| formula | space group | functional | result |
|---|---|---|---|
| InGaP2 (112) [zincblende (110)]/AlGaN2 (100) [wurtzite (11-20)] heterointerface | - | r2SCAN+rVV10 with HSE06 band edges | barrier height for holes going from the film to the substrate 1.68 eV; barrier height for electrons going from the substrate to the film -0.92 eV |
| tetragonal BaCo2GeP | I4mm, No. 107 | r2SCAN | V_zz(Ba) -11.9 ×10²¹ V/m²; Ba-site field-gradient asymmetry parameter 0.00; abs(C_Q) for Ba 68.1 MHz; highest Ba NQR frequency 34.1 MHz; V_zz(Co) -1.49 ×10²¹ V/m²; Co-site field-gradient asymmetry parameter 0.50 |
| orthorhombic WCo2Ir | Ama2, No. 40 | r2SCAN | density of states at the Fermi level with spin-orbit coupling 0.62 per eV per atom; cohesive energy E_c including the spin-orbit interaction 5.88 eV/atom |
| monoclinic Sr3Al2Sb4 | C2/m, No. 12 | r2SCAN+rVV10 | DOS at the Fermi level 0.035 per eV per atom |
| tetragonal KLiPa2S5 | I4/mcm, No. 140 | r2SCAN | site-resolved magnetic moment (Pa) 0.80 Bohr magnetons |
| vendidaite (Al2(SO4)(OH)3Cl·6H2O) | - | r2SCAN+rVV10 | bulk modulus (K) 44.8 GPa |
| monoclinic IrPd8Pt2 | C2/m, No. 12 | r2SCAN | ⟨V_Bader⟩(Ir) 16.3 Å³; ⟨V_Bader⟩(Pd) 14.3 Å³; ⟨V_Bader⟩(Pt) 16.6 Å³ |
| tetragonal Y2Ni3AuSi4 | P-4m2, No. 115 | r2SCAN | mean atoms-in-molecules (AIM) charge on Y 1.73 e; mean atoms-in-molecules (AIM) charge on Ni -0.79 e; mean atoms-in-molecules (AIM) charge on Au -1.32 e; mean atoms-in-molecules (AIM) charge on Si 0.06 e |